First-principles data

According to r²SCAN, tetragonal Mg$_2$Ni (space group I4/mmm, #139) has a μ_Ni of 0.40 μB.
At the r²SCAN level, Nb2NiRuSn2 (space group I-42d) shows a static dielectric constant ε$_0$ of 35.4.
According to r2SCAN+rVV10, a cubic RhSi(100)/hexagonal ZrB$_2$(10$\bar{1}$1) junction has a work of separation of 3.16 J/m^2, a shortest interatomic distance across the interface of 2.15 Å and a contact potential difference of 0.50 eV.
At the r2SCAN+rVV10 with HSE06 band edges level, the cubic NbC(100)/rock-salt MgO(100) contact (remark: this method failed a lab check: a barrier's change between two metals on one substrate) shows an n-type SBH of 3.34 eV and a p-type SBH of 3.35 eV.
At the PBEsol+SOC level, DyLi2Pb (space group Fm-3m) shows a net spin moment of 1.12 Bohr magnetons per atom.
At the r2SCAN + SOC level, mobile holes (h⁺) in cubic Ca$_2$NF (space group Fd$\bar{3}$m, #227) (remark: The holes are so heavy that they may hop rather than move in bands, which the calculation assumes) shows a Seebeck coefficient S at room temperature and doping concentration 1e+18 cm⁻³ of 858 uV/K, a Seebeck coefficient S at room temperature and doping concentration 1e+19 cm⁻³ of 660 uV/K, a Seebeck coefficient S at room temperature and doping concentration 1e+20 cm⁻³ of 461 uV/K and a Seebeck coefficient S at room temperature and doping concentration 1e+21 cm⁻³ of 264 uV/K.
At the r²SCAN level, monoclinic Rb$_2$KCdF$_6$ (space group P2$_1$/c, #14) shows a density of states at the Fermi level of 0.87 per eV per atom.
According to r²SCAN, tetragonal ThOsSi$_3$ (space group I4mm, #107) has an absorptive part of the interband relative permittivity at 0.5 eV of 19, an absorptive part of the interband relative permittivity at 0.75 eV of 21, an absorptive part of the interband relative permittivity at 1 eV of 23, an absorptive part of the interband relative permittivity at 1.25 eV of 19, an absorptive part of the interband relative permittivity at 1.5 eV of 20 and an absorptive part of the interband relative permittivity at 2 eV of 27.
At the r²SCAN level, hexagonal CaMg$_3$Rh$_2$ (space group P6/mmm, #191) shows a density of states at the Fermi level of 0.42 per eV per atom.
According to r2SCAN+rVV10, a sheet of CaGe2P2 (space group R-3m) (1 layer) has a cleaving energy of 0.73 J/m^2.
According to HSE06, orthorhombic ordered Ga$_{0.5}$Al$_{0.5}$BP$_2$ (space group Amm2, #38) ((001) biaxial strain, ε = -1%) has a calculated band gap of 1.25 eV.
According to r²SCAN, tetragonal Nb$_2$FeIn (space group P4/mmm, #123) has a modulus of elasticity in shear of 66.8 GPa, a Young's modulus E of 174 GPa, a Poisson's ratio of 0.30, a mass density of 8.66 g/cc, a bulk modulus −V(∂P/∂V) of 147 GPa and an elastic anisotropy (universal index) of 0.62.